Compound  Symmetry  System  Functional  Result
Nb2FePtSn2  I-42d, tetragonal  biaxially strained by +1.5% in the (100) plane  hybrid DFT (HSE06)  lowest optical phonon at the zone centre (negative if imaginary) 90.76 cm⁻¹
Y3RhPt2AlSn2  Amm2, orthorhombic  -  DFT (r2SCAN)  unscreened plasma energy of free electrons 3.79 eV; least unscreened plasma energy over polarisations 2.82 eV; lowest plasmon 14.94 eV; sunlight absorbed by an opaque piece 50 %; daylight through a 10 nm film 23 %; width of hyperbolic range 0.00 eV